First-principles data

Formula, Symmetry, Method, Result
CaF2-type PtAl2, -, DFT (PBEsol), unit cell volume (12 atoms) 204.7 Å³
LiGaGe, P63mc, DFT (r2SCAN), unit cell volume (6 atoms) 102.3 Å³; volume per atom 17.05 Å³
Ag3Sb, I4/mmm, DFT (r2SCAN), unit cell volume (16 atoms) 309.8 Å³
CuPt-ordered In2PAs, R3m, PET-OMat-S (machine-learned potential), "conventional cell volume (hexagonal axes, 12 atoms) 336.3 Å³"
InGaSe2, "P1, triclinic", PBE+D3(BJ), volume of the unit cell 96.52 Å³; number of formula units Z 1
Li4SrSe2Br2, "P4/mmm, tetragonal", SevenNet-0+D3(BJ) (machine-learned potential), conventional cell volume (Z = 1) 216.5 Å³; volume per atom 24.06 Å³
ordered Mo0.5W0.5O3, "P4mm, tetragonal", DFT (PBEsol), unit-cell volume (8 atoms) 111.5 Å³
Mo2Os2Ir5Pt, "C2/m, monoclinic", DFT (r2SCAN), unit cell volume 1154 Å³; number of atoms in the cell 80; volume per atom 14.42 Å³